DFT results

When orthorhombic Cu₂CdSnTe₂Se₂ (space group Fmm2, no. 42) is calculated with r²SCAN+rVV10, the incompressibility is 57 GPa. When cubic FeNbF₆ (space group Fm3̄m, no. 225) (-0.5% equibiaxial strain in (001)) is calculated with PET-OMat-S (machine-learned potential), the wavenumber of the lowest-lying optical phonon at the Brillouin zone centre (negative if imaginary) is 27.06 1/cm. When monoclinic Fe₂V₂O₇ (space group C2/m, no. 12) is calculated with r²SCAN+U and HSE06, the electronic dielectric constant is 5.42, the ionic permittivity is 35.2, the refr. index is 2.33, the optical birefringence is 0.125, the normal-incidence reflectivity from ε∞ is 0.159 and the electronic polarizability is 19.2 Å³ per formula unit. When amorphous Hf58Zr42 oxynitride with 35% N is calculated with r2SCAN meta-GGA (remark: a learned potential made the glass), the static k value is 25.389. When orthorhombic ordered Al₀.₂₅In₀.₇₅As₀.₂₅Sb₀.₇₅ (space group Pmm2, no. 25) is calculated with DFT (PBEsol), the formation energy is -0.11 eV per atom. We ran r²SCAN+rVV10 on triclinic Re₃Se₄Cl (space group P1̄, no. 2) and found that its ⟨V_Bader⟩(Re) is 14.1 Å³, its ⟨V_Bader⟩(Se) is 26.6 Å³ and its ⟨V_Bader⟩(Cl) is 29.2 Å³. When Bi on Y's site in YBiO3 (space group Pnma) (in the growth that favours it most) is calculated with r²SCAN with HSE06 band edges (remark: further charges may be stable), the defect formation energy with EF halfway between the VBM and CBM is 0.38 eV. We ran r²SCAN+rVV10 on MgTi₂O₅ (001) covered by Pd₅B₂ (100) and found that its shortest nearest-neighbor distance across the interface is 1.36 Å and its interface dipole is 2.01 eV. We ran r²SCAN+U on cubic Cu₃MgFe₄O₁₂ (space group Im3̄, no. 204) and found that its copper site moment is 0.09 μ_B. When trigonal CaNpZrO₆ (space group P3̄1c, no. 163) is calculated with HSE06 hybrid DFT, the calculated energy gap is 3.85 eV. When tetragonal Nb₂Pt (space group I4/mcm, no. 140) is calculated with r2SCAN meta-GGA, the volume per atom is 17.7 Å³ per atom. We ran r²SCAN+rVV10 on monoclinic BiAsO₃ (space group P2₁/c, no. 14) and found that its conduction-band mass along the layers is 0.71 m₀, its DOS effective mass md* of the conduction band is 0.98 m₀, its conduction band effective density of states Nc at 300 K is 2.4e+19 per cm³, its energy offset of the second conduction band from the first is 0.00 eV, its effective hole mass is 1.5 m₀ and its effective mass of holes within the layers is 1.6 m₀. When SrGa3Al (space group I4mm) is calculated with WC, the volume per atom is 21.1 Å³ per atom. We ran r²SCAN+rVV10 on rhombohedral ordered Mg₀.₅Zn₀.₅Te(112̄0) (space group R3m, no. 160) (outermost layer MgZnTe₂, subsurface MgZnTe₂) and found that its Δz of surface Mg (positive away from the slab center) is -0.40 Å and its Δz of surface Zn (positive away from the slab center) is -0.63 Å. We ran HSE06+D3(BJ) on Bi7SbS12 (space group Pm) and found that its calculated energy gap is 1.95 eV. We ran rVV10 on orthorhombic ordered Mg₀.₅Cd₀.₅O (space group Pmmn, no. 59) (remark: doubtful: it includes the strain energy of another functional's geometry) and found that its formation energy is -1.99 eV per atom.